{"compound": "MnP-type GePt", "system": "(011) surface plane", "method": "RPBE", "RPBE E_ads(O2, molecular) [eV]": -0.56}